W2MoGeSi5 in Cm
functional: MACE-MPA-0 (machine-learned potential)
conventional cell volume: 248.5 Å³
number of atoms in the cell: 18

barium zirconium oxide in I4/mcm
functional: GGA-PBEsol
unit-cell volume: 292.7 Å³
number of formula units Z: 4
volume per atom: 14.64 Å³

SbGa₂Al₂N₅ in R3m
functional: SevenNet-l3i5 (machine-learned potential)
unit cell volume (hexagonal axes): 372.5 Å³
number of atoms in the cell: 30

B2 nickel monoaluminide
functional: MEAM (force field)
unit cell volume (2 atoms): 23.81 Å³

Cu4AlInS6 in Cm
functional: GGA-PBEsol
volume of the unit cell (24 atoms): 444.4 Å³

InBAl₄N₆ in P3m1
functional: GGA-PBEsol
unit-cell volume (12 atoms): 126.2 Å³
volume per atom: 10.52 Å³

NaCl-type ytterbium(II) sulfide
functional: r²SCAN-L
volume of the unit cell (8 atoms): 172.3 Å³
volume per atom: 21.54 Å³

Hf₂W₂CN₂ in Imm2
functional: MACE-MPA-0 (machine-learned potential)
unit cell volume (Z = 2): 171.7 Å³
volume per atom: 12.26 Å³

Ga₄P₃N in Pm3̄m
functional: r²SCAN
unit cell volume: 120.9 Å³
number of formula units Z: 1

SeO2 in Ima2
functional: r²SCAN
remark: doubtful: it relaxed to a cell whose proportions differ from the given one's by over 8%
unit cell volume (24 atoms): 410.8 Å³
volume per atom: 17.12 Å³

Hf4C3F2 in P-3m1
functional: r²SCAN+rVV10
unit cell volume (Z = 1): 116.1 Å³

orthorhombic SiSe2 in Ibam
functional: r²SCAN+D3(BJ)
conventional cell volume (12 atoms): 335.7 Å³

ordered CdS₀.₅Se₀.₅ in P4/mmm
functional: GGA-PBE
unit-cell volume: 88.79 Å³
number of atoms in the cell: 4

Ba₃MgO (barium magnesium oxide) in Pm3̄m
functional: r²SCAN
unit-cell volume: 175.3 Å³
number of atoms in the cell: 5

CoPt3 in Imm2
functional: r²SCAN
cell volume (8 atoms): 116.6 Å³

intermetallic HoIn in Pm3̄m
functional: r²SCAN
unit-cell volume (Z = 1): 51.46 Å³

elemental selenium in P3₁21
functional: PET-OMat-S+D3(BJ) (machine-learned potential)
volume of the conventional unit cell: 75.89 Å³
number of atoms in the cell: 3
volume per atom: 25.30 Å³

AgSn2 in P6/mmm
functional: PET-OMAD-S (machine-learned potential)
cell volume V: 69.76 Å³
number of formula units Z: 1
volume per atom: 23.25 Å³

Pb₄Se₂STe in Cmmm
functional: GGA-PBEsol
unit cell volume: 462.0 Å³
number of formula units Z: 2

Mo₃Cr₃B₄ (molybdenum chromium boride) in Amm2
functional: r²SCAN
conventional cell volume (20 atoms): 204.8 Å³

ZrCu2In in Fm-3m
functional: r²SCAN
unit-cell volume (16 atoms): 260.5 Å³
volume per atom: 16.28 Å³

alamosite (lead(II) metasilicate)
functional: vdW-DF-cx
unit cell volume: 887.4 Å³
number of formula units Z: 12
volume per atom: 14.79 Å³

sodium hexachlorotitanate(IV) in P3̄1c
functional: r²SCAN+U
unit cell volume: 449.3 Å³
number of formula units Z: 2

rock-salt ZrC in Fm-3m
functional: GGA-PBE
unit cell volume (Z = 4): 103.8 Å³